Calculated properties

When Sr4In2Au6Sn3Ge5 (space group Fmm2, no. 42) is calculated with PET-MAD-S 1.6 (machine-learned potential), the unit cell volume is 1884 Å³ and the number of formula units Z is 4. We ran PBEsol on Au2Al (space group I4/mcm) and found that its volume of the conventional unit cell (12 atoms) is 211.1 Å³. When V4W3Cr (space group P4/mmm, no. 123) is calculated with PBEsol, the volume of the conventional unit cell is 109.2 Å³ and the number of atoms in the cell is 8. We ran PET-MAD-S 1.6+D3(BJ) (machine-learned potential) on BiSeCl (bismuth selenide chloride) (space group P6_3mc, no. 186) and found that its cell volume (Z = 2) is 177.1 Å³. When LaCu2 (space group P6/mmm, no. 191) is calculated with LDA, the volume of the unit cell is 57.56 Å³, the number of atoms in the cell is 3 and the volume per atom is 19.19 Å³. When Rb2TeCl4Br2 (space group I4/mmm, no. 139) is calculated with PBEsol, the conventional cell volume is 562.6 Å³ and the number of atoms in the cell is 18. When MgZn3O4 (space group Pc, no. 7) is calculated with PBE, the unit-cell volume is 197.3 Å³ and the number of formula units Z is 2. When LaAgMgGa4 (space group P4/mmm) is calculated with SOGGA, the unit cell volume (Z = 1) is 142.6 Å³ and the volume per atom is 20.36 Å³.